Cs2TlScF6 [Fm-3m] was studied in r²SCAN shifted to the HSE06 gap, where its refractive index in the long-wavelength limit equals 1.61, its optical dielectric constant equals 2.59, its optical constant n at 589 nm equals 1.63, its Abbe number Vd equals 47, its direct absorption edge (α = 1 μm⁻¹) equals 6.60 eV and its calculated absorption onset energy minus bandgap equals 0.31 eV.

Ag2 Pd5 Pt2 [P-1] was studied in r2SCAN, where its nearest-neighbour bond length d(Pd–Pt) equals 2.76 angstrom, its shortest Pt–Pt distance equals 2.76 angstrom, its nearest-neighbour bond length d(Pd–Ag) equals 2.77 angstrom and its shortest Pd–Pd distance equals 2.78 angstrom.

Interstitial Cd in CdBeS2 [Pna21] was studied in HSE06, where its (+2/+1) thermodynamic transition level above the valence band edge equals 2.50 eV, its (+2/+1) thermodynamic transition level below the conduction band edge equals 1.10 eV, its (+1/0) thermodynamic transition level above the valence band edge equals 2.74 eV, its (+1/0) thermodynamic transition level below the conduction band edge equals 0.86 eV, its (0/−1) thermodynamic transition level above the valence band edge equals 3.07 eV and its (0/−1) thermodynamic transition level below the conduction band edge equals 0.52 eV.

Within r2SCAN, Fe1 Pd8 Zn2 [Immm] is found to have a Fe magnetic moment of 3.58 μB.